{"compound": "rock-salt SrS", "space_group": "Fm-3m", "method": "r²SCAN+D3(BJ)-ATM", "conventional cell volume [Å³]": 217.7, "number of formula units Z": 4, "volume per atom [Å³]": 27.21}
{"compound": "hexagonal YInTe2", "space_group": "P63/mmc, #194", "method": "r²SCAN+rVV10", "conventional cell volume [Å³]": 267.0, "number of atoms in the cell": 8}